Simulation summary

MoO2(OH)2·H2O (Pc, monoclinic) | r2SCAN+rVV10 | minimum O–H interatomic distance: 0.98 Å | minimum Mo–O interatomic distance: 1.73 Å
tetragonal CoSe | r2SCAN+rVV10 | 400–700 nm absorption cross section per volume of a sphere in water in the small-particle limit: 17 μm²/μm³ | 700–1350 nm absorption cross section per volume of a sphere in water in the small-particle limit: 6.9 μm²/μm³
CV2 (P-3m1, trigonal), substitutional indium impurity at the vanadium site, 1 of 18 replaced | hybrid DFT (HSE06) | density of states within about 0.4 eV of the Fermi energy: 0.347 states/eV per atom
In5Se2S4 (R-3m, rhombohedral) | r2SCAN+rVV10, from the optical spectrum | plasma frequency ω_p of the free electrons: 2.78 eV
SrCd3O4 (Pm-3m, cubic), at the lattice parameters of SrCa3O4 | AM05 | density of states within about 0.2 eV of the Fermi energy: 0.190 states/eV per atom
YAg8 (I4/mmm) | DFT (r2SCAN) | 400–700 nm absorption cross section per volume of a sphere in water in the small-particle limit: 38 μm²/μm³ | 700–1350 nm absorption cross section per volume of a sphere in water in the small-particle limit: 2.8 μm²/μm³
ordered Mg0.2Zn0.8 (Cmcm, orthorhombic) | DFT (r2SCAN) | Zn 3d projected DOS at the Fermi level (states/eV per Zn atom): 0.006
ordered AgGaSe1.5S0.5 (C2, monoclinic) | DFT (r2SCAN) | S-site V_zz: -9.02 ×10²¹ V/m² | asymmetry parameter of the electric field gradient at S: 0.67 | S NQCC (absolute value): 15.1 MHz | highest S NQR frequency: 8.12 MHz